At the r²SCAN level, orthorhombic Ca2TiS4 (Cmmm) shows a density of 2.54 g/cm³ and a cohesive energy of 4.94 eV/atom.
According to r²SCAN, orthorhombic Li2NiH4 (Cmce) has a net magnetic moment of 0.00 μB per atom.
According to rSCAN, tetragonal TiNbRu2 (P4/mmm) has a density of states within about 0.4 eV of the Fermi level of 0.650 states/eV per atom.
According to SevenNet-0 (machine-learned potential), hexagonal TiTaCu2 (P-6m2) has a formation energy of 0.17 eV per atom.
According to r2SCAN+rVV10, trigonal Rb6OTe2 (P-31m) has a formation energy of -1.01 eV per atom.
According to r²SCAN, MgCrSi2 (P4/mmm) has a net magnetic moment of 0.00 μB per atom.
According to r²SCAN, trigonal BaP2N4 (P-31m) has a bulk modulus of 122 GPa.
At the LDA level, cubic Cs4ClF3 (Pm-3m) (remark: doubtful: the cell and its end members may not have kept one structure) shows an energy of mixing from CsF and CsCl in the Fm-3m structure of 113.1 meV/atom.
According to GGA-PBEsol, rock-salt CsCl has a bulk modulus of 15 GPa. As measured, CsCl (cubic, Pm-3m) has a bulk modulus of 18 GPa (polycrystal, 293 K).
At the r2SCAN+rVV10 level, rhombohedral YRh2Si (R-3m) shows a volume of 16.4 Å³ per atom.
According to r²SCAN, hexagonal Ca2Co3Ni3B4 (P6/mmm) has a volume of 10.8 Å³ per atom.
According to r2SCAN+rVV10, orthorhombic Y2Te2S (Immm) has a density of 4.99 g/cm³, an energy above competing phases of 70 meV/atom and a cohesive energy of 5.20 eV/atom.
At the GGA-PBEsol level, InGaN2 (R-3m) (+3% uniaxial strain along [0001]) shows a mean transverse strain of -0.555 %.
According to r²SCAN, DyAl3 (Pm-3m) has a volume of 18.9 Å³ per atom.
At the PBE, from the Fermi surface level, tetragonal Ca6Tl5F2 (I4/mmm) shows a mean plasma frequency of 4.75 eV.
At the r2SCAN+rVV10 level, hexagonal Li2Rh3CuBi3 (P6_3/mcm) shows a density of 10.81 g/cm³, an energy above competing phases of 107 meV/atom, a cohesive energy of 3.81 eV/atom and a states at Fermi level of 0.49 per eV per atom.
At the GGA-PBEsol level, trigonal AlBNP (P3m1) (+2.4% biaxial strain in (0001), no Poisson relaxation) shows an energy relative to the unstrained cell of 17.37 meV/atom and a mean in-plane stress, positive in tension of 9.765 GPa.
According to r²SCAN, NaMgI3 (C2/m) has a theoretical band gap of 4.06 eV.
According to r2SCAN+rVV10, trigonal Ba5Au4Te3 (P-3m1) has a theoretical band gap of 0.00 eV.
At the GGA-PBE level, trigonal InGaSbAs3 (P3m1) (fixed InGaAlAs3 cell) shows a density of states within about 0.2 eV of the Fermi level of 0.479 states/eV per atom.
According to r2SCAN+rVV10, tetragonal TlCl3 (I4/mmm) has a net magnetic moment of 0.00 μB per atom.
According to r2SCAN+rVV10, tetragonal NaTlGa2Se4 (I422) has a net magnetic moment of 0.00 μB per atom.
At the GGA-PBEsol level, tetragonal MoRuN (P4/nmm) (fixed TaRuN cell) shows a resistivity times mean free path, ρλ (along c) of 14.89 10⁻¹⁶ Ω m².
According to r²SCAN, monoclinic Li3PS4 (Cm) has an electronic permittivity by r2SCAN of 3.97.